| formula | symmetry | functional | remark | result |
|---|---|---|---|---|
| HgMg₂S₂Te | P3m1, #156 | PET-MAD-S 1.6 (machine-learned potential) | - | volume of the unit cell (12 atoms) 323.0 Å³ |
| Zn₂FeF₆ | C2/m, #12 | r2SCAN+U | - | unit cell volume 219.6 Å³; number of formula units Z 2; volume per atom 12.20 Å³ |
| WHfTiS₆ | P312, #149 | OFR2 | doubtful | volume of the unit cell (Z = 1) 172.4 Å³ |
| ZnCdTe2 | Pmn21 | SevenNet-0 (machine-learned potential) | - | conventional cell volume (8 atoms) 274.2 Å³ |
| Cs₂PbCdBr₃Cl₃ | Pmmm, #47 | r²SCAN | - | unit cell volume 353.2 Å³; number of formula units Z 1; volume per atom 35.32 Å³ |
| Ti₂GaC | R3̄m, #166 | PBEsol | - | unit-cell volume (hexagonal axes, 12 atoms) 159.8 Å³ |
| Bi2MoO5Br2 | Amm2 | r2SCAN+rVV10 | - | cell volume 396.6 Å³; number of atoms in the cell 20; volume per atom 19.83 Å³ |
| KAuTe | P63/mmc | mBEEF | - | cell volume V 189.8 Å³; number of formula units Z 2 |
| ordered In₀.₅Al₀.₅S | R3̄m, #166 | PBEsol | - | conventional cell volume (hexagonal axes) 237.9 Å³; number of atoms in the cell 12 |
| Ba₆Al₄(B₆O₁₃)(B₆O₁₄)(BO₃)₂ | P1̄, #2 | AM05 | - | conventional cell volume (Z = 2) 1442 Å³; volume per atom 12.65 Å³ |
| h-boron nitride | P6₃/mmc, #194 | r2SCAN+rVV10 | - | unit cell volume 35.40 Å³; number of formula units Z 2 |
| Mn₃Fe₉O₁₆ | P4̄m2, #115 | r2SCAN+U | - | cell volume 309.4 Å³; number of formula units Z 1; volume per atom 11.05 Å³ |